triclinic C11H16Cl2HgN4 in P-1, #2 by HSE06 -> theoretical least direct gap 4.74 eV, theoretical band gap with spin-orbit coupling 4.75 eV, theoretical least direct gap with spin-orbit coupling 4.76 eV
tetragonal Ga2Al3P5 in I-4m2, #119, under an applied pressure of 3 GPa by OFR2 -> theoretical band gap 1.6 eV
monoclinic Ba3Cr2ZrO9 in C2, #5 by r²SCAN+U -> elastic constant (C46) 14.9 GPa
HfCl3 in P63/mcm by r²SCAN+rVV10 -> interband ε2 (0.5 eV) 0.38, interband ε2 (0.75 eV) 0.31, interband ε2 (1 eV) 0.14, interband ε2 (1.25 eV) 0.08, interband ε2 (1.5 eV) 0.06, interband ε2 (2 eV) 0.04
monoclinic C10H10N6O in C2/c, #15 by r²SCAN+rVV10 -> distance to the next valence band 0.20 eV
tetragonal Cd8SbAsP2I4 in P-4, #81 by r²SCAN+rVV10 -> lattice thermal conductivity along a at 300 K by the Boltzmann equation in r2SCAN 0.61 W/(m K), lattice thermal conductivity along b at 300 K by the Boltzmann equation in r2SCAN 0.61 W/(m K), lattice thermal conductivity along c at 300 K by the Boltzmann equation in r2SCAN 0.60 W/(m K), free path beyond which half of the heat is carried at 300 K by the Boltzmann equation in r2SCAN 21.0 nm, mean lattice thermal conductivity with one isotope of each element at 300 K by the Boltzmann equation in r2SCAN 0.61 W/(m K), share of the heat-carrying phonons' scattering that is by four-phonon collisions at 300 K by the Boltzmann equation in r2SCAN 32.0 %
CsLu4Ga3Sn2O15 in P3 by r²SCANh -> theoretical least direct gap 4.27 eV, density 6.67 g/cm³, energy above competing phases 85 meV/atom
rhombohedral Sb2TeSe2 in R-3m, #166 by r²SCAN with spin–orbit coupling (remark: The undoped crystal's own electrons and holes change the coefficient by 10 μV/K or more up to 10¹⁹ per cm³ at 600 K and up to 10²⁰ at 900 K, and the second set's often at heavier doping and lower temperature too. Those values, of which some even have their sign reversed, hang on the gap, and on giving electrons and holes the same relaxation time. r2SCAN usually makes a gap too narrow. HSE06 gives these bands a gap of 0.50 eV) -> undoped Seebeck coefficient with scattering by density of states (300 K) -322 μV/K, undoped Seebeck coefficient with scattering by density of states (600 K) -200 μV/K, undoped Seebeck coefficient with scattering by density of states (900 K) -136 μV/K